{"compound": "TiSiC₂", "space_group": "No. 160", "system": "R3m-ordered, unlike-pair fraction 50%", "method": "PET-OMAD-S (machine-learned potential)", "E − E(R3m order, 25% unlike pairs) [meV atom⁻¹]": 44.98}